Calculated properties

[r2SCAN] MgPt₂Al (P4/mmm): 11 component of the elastic stiffness tensor in Voigt notation = 273 GPa, 12 component of the elastic stiffness tensor in Voigt notation = 85.8 GPa, 13 component of the elastic stiffness tensor in Voigt notation = 124 GPa, 33 component of the elastic stiffness tensor in Voigt notation = 229 GPa, 44 component of the elastic stiffness tensor in Voigt notation = 81.1 GPa, 66 component of the elastic stiffness tensor in Voigt notation = 68.7 GPa